Computed values

## GaO (space group P4$_{1}$2$_{1}$2)
r²SCAN results
largest component of the Pockels tensor: 0.33 pm/V
largest product of the cubed refractive index and the Pockels coefficient: 2.45 pm/V
maximum electro-optic figure of merit n³r/ε (ε along the field): 0.36 pm/V

## berlinite-type GaO$_{4}$P
r²SCAN results
largest component of the Pockels tensor: 0.70 pm/V
largest product of the cubed refractive index and the Pockels coefficient: 2.93 pm/V
maximum electro-optic figure of merit n³r/ε (ε along the field): 0.52 pm/V

## Ga3AsSe3 (space group Cm)
r2SCAN and r2SCAN+rVV10 results
largest component of the Pockels tensor: 4.26 pm/V
largest product of the cubed refractive index and the Pockels coefficient: 96.6 pm/V
maximum electro-optic figure of merit n³r/ε (ε along the field): 8.43 pm/V

## liberite (BeLi$_{2}$O$_{4}$Si)
r²SCAN results
largest component of the Pockels tensor: 1.30 pm/V
largest product of the cubed refractive index and the Pockels coefficient: 5.75 pm/V
maximum electro-optic figure of merit n³r/ε (ε along the field): 0.87 pm/V